Calculated properties

## YMgZr2 (space group P4mm)
r²SCAN results
resistivity times mean free path along worst axis: 27.9 ×10⁻¹⁶ Ω m²
spin polarisation of current: -13 %

## TaVPt4Ni2 (space group C222)
PET-OMat-S (machine-learned potential) results
shear modulus (Hill average): 92.09 GPa
Young's modulus (Hill average): 244.6 GPa
Poisson's ratio (Hill average): 0.328
longitudinal speed of sound in a polycrystal: 4.692 km/s
transverse speed of sound in a polycrystal: 2.374 km/s
elastic Debye temperature: 326.1 K

## TaW3 (space group P2/m)
r²SCAN results
resistivity at 300 K: 4.5 μΩ cm

## CaPt3As (space group P4/nmm)
r²SCAN results
remark: metallic, and in good metals electrons carry most of the heat
bulk over shear modulus: 2.57
longitudinal sound speed: 4.14 km/s
transverse sound speed: 2.09 km/s
mean sound speed: 2.35 km/s
Debye temperature: 264 K
minimum lattice thermal conductivity: 0.66 W/(m K)